First-principles data

r2SCAN+rVV10 run on C7H4N4S [P2_1/c, #14] finished: average net Bader charge per C atom = 0.22 e, average net Bader charge per H atom = 0.23 e, average net Bader charge per N atom = -0.70 e, average net Bader charge per S atom = 0.30 e
DFT (r2SCAN) run on Ti6BAs2 [P-62m] finished: average net Bader charge per Ti atom = 1.02 e, average net Bader charge per B atom = -2.24 e, average net Bader charge per As atom = -1.94 e
DFT (r2SCAN) run on Pt2ScGe [Cmcm, #63] finished: average net Bader charge per Sc atom = 1.71 e, average net Bader charge per Pt atom = -1.01 e, average net Bader charge per Ge atom = 0.31 e
r2SCAN+rVV10 run on LiRb2Sb [Cmcm, #63] finished: average net Bader charge per Rb atom = 0.71 e, average net Bader charge per Li atom = 0.84 e, average net Bader charge per Sb atom = -2.25 e
r2SCAN+U run on Mo4Sm4O11 [Pbam, #55] finished: average net Bader charge per Sm atom = 2.19 e, average net Bader charge per Mo atom = 1.40 e, average net Bader charge per O atom = -1.31 e
DFT (r2SCAN) run on Ag2NiLa [Cmcm, #63] finished: average net Bader charge per La atom = 1.45 e, average net Bader charge per Ni atom = -0.39 e, average net Bader charge per Ag atom = -0.53 e
DFT (r2SCAN) run on Heusler SnTiCo2 [Fm-3m, #225] finished: average net Bader charge per Co atom = -0.64 e, average net Bader charge per Ti atom = 1.35 e, average net Bader charge per Sn atom = -0.07 e
r2SCAN+rVV10 run on C14H10Cl2O2 [P-1, #2] finished: average net Bader charge per C atom = 0.07 e, average net Bader charge per H atom = 0.18 e, average net Bader charge per O atom = -1.13 e, average net Bader charge per Cl atom = -0.25 e
DFT (r2SCAN) run on Ga6Mg5Sc [Immm, #71] finished: average net Bader charge per Sc atom = 1.37 e, average net Bader charge per Mg atom = 1.52 e, average net Bader charge per Ga atom = -1.49 e
r2SCAN+U run on Mn6O5F7 [Amm2, #38] finished: average net Bader charge per Mn atom = 1.88 e, average net Bader charge per O atom = -1.16 e, average net Bader charge per F atom = -0.78 e
DFT (r2SCAN) run on zirconium oxide [P4/n, #85] finished: average net Bader charge per Zr atom = 2.68 e, average net Bader charge per O atom = -1.34 e
r2SCAN+rVV10 run on alpha-lithium ditellurite finished: average net Bader charge per Li atom = 0.90 e, average net Bader charge per Te atom = 2.36 e, average net Bader charge per O atom = -1.31 e